According to r2SCAN, K2Zn2W3O12 (potassium zinc tungsten oxide) (R3, #146) has a total magnetic moment of 0.00 μB/formula unit.
At the HSEsol level, defect chalcopyrite Al2CdTe4 (I-4, #82) shows a total magnetic moment of 0.00 μB/formula unit.
At the r2SCAN+rVV10 level, NaPtCu intermetallic (P4/nmm, #129) shows a total magnetic moment of 0.00 μB/formula unit.
At the r2SCAN level, LiAg2F4 (lithium silver fluoride) (C2/c, #15) (remark: the magnetic order is undecided) shows a total magnetic moment of 0.00 μB/formula unit.
At the r2SCAN+U level, low-temperature 2H-barium manganite shows a total magnetic moment of 0.00 μB/formula unit.
According to r2SCAN, CoGe4Mn2RuY2 (C222, #21) (remark: another spin order may be lower) has a total magnetic moment of 7.08 μB/formula unit.
At the r2SCAN+D4 level, NbVO5 (niobium vanadium oxide) (Cm, #8) shows a total magnetic moment of 0.00 μB/formula unit.
According to r2SCAN, BaMg2In2N4 (barium magnesium indium nitride) (C2/m, #12) has a total magnetic moment of 0.00 μB/formula unit.
According to r2SCAN, AcCa2I4P (P21/m, #11) has a total magnetic moment of 0.00 μB/formula unit.
At the r2SCAN+U level, O6Si2W (Pbcn, #60) shows a total magnetic moment of 0.00 μB/formula unit.
At the HSE06 level, Er2O6Te (P42/mnm, #136) (remark: 4f moments left out) shows a total magnetic moment of 0.00 μB/formula unit.
According to r2SCAN, CaCrO4 (I41/a) has a total magnetic moment of 0.00 μB/formula unit.
According to r2SCAN, MnNi2In3 intermetallic (P4/mmm, #123) has a total magnetic moment of 0.00 μB/formula unit.
According to r2SCAN, Ba2Fe4OS5 (Pmc21, #26) has a total magnetic moment of 0.00 μB/formula unit.
At the LDA level, La3Co7Pd2 intermetallic (R-3m, #166) shows a total magnetic moment of 7.16 μB/formula unit.
According to BEEF-vdW, Cr2GeSe6V (R3, #146) has a total magnetic moment of 7.34 μB/formula unit.
At the r2SCAN level, CePt5Pb intermetallic (R-3, #148) shows a total magnetic moment of 0.00 μB/formula unit.
At the r2SCAN level, Lu2C (lutetium carbide) (R-3m, #166) (remark: the magnetic order is undecided) shows a total magnetic moment of 0.2 μB/formula unit.
According to r2SCAN, Ba2SrIr3O12 (barium strontium iridium oxide) (Cm, #8) has a total magnetic moment of 0.00 μB/formula unit.
According to r2SCAN, Co2Ni intermetallic (I4/mmm, #139) has a total magnetic moment of 4.33 μB/formula unit.
According to r2SCAN+U, MnGe(P2O7)2 (P1) has a total magnetic moment of 0.00 μB/formula unit.
According to r2SCAN, Mg3Ta2N4 (magnesium tantalum nitride) (P63/mmc, #194) (remark: the magnetic order is undecided) has a total magnetic moment of 0.56 μB/formula unit.
At the r2SCAN+rVV10 level, CuRu2OI6 (P-1) shows a total magnetic moment of 0.19 μB/formula unit.
At the r2SCAN level, lithium metathiogermanate (Cmc21, #36) shows a total magnetic moment of 0.00 μB/formula unit.